formula & symmetry & method & cell volume V [Å³] & number of formula units Z \\
\hline
ZrWGe2Si2 & Amm2 & PET-OMat-S (machine-learned potential) & 190.9 & 2 \\